DFT results

With r2SCAN meta-GGA, we obtain for Ba2BN2Cl (space group I4132, #214) a stiffness coefficient c11 of 76.9 GPa, a stiffness coefficient c12 of 37.0 GPa and a stiffness coefficient c44 of 12.4 GPa.
Calculations on Sr5LaAlHf3Ge2O18(110) surface (space group Cm, #8) (against: GaN) with r2SCAN meta-GGA (remark: from the mean of two unlike faces) yield a depth of the valence band maximum below the vacuum level in semilocal DFT of 6.15 eV and a surface semi-local DFT electron affinity (EA) of 1.27 eV.